Within r²SCAN, the 121Sb Mössbauer spectrum of Zr2CoRhSb2 in Pm, no. 6 is found to have a mean isomer shift δ with respect to InSb of 2.65 mm/s.

Within r2SCAN+rVV10, the 121Sb Mössbauer spectrum of PtAgSb6 in C2/m is found to have a mean isomer shift δ with respect to InSb of -1.75 mm/s.

Within r²SCAN, the 121Sb Mössbauer spectrum of Sr2Rh3IrSb4 in P-4m2, no. 115 is found to have a mean isomer shift δ with respect to InSb of 1.60 mm/s.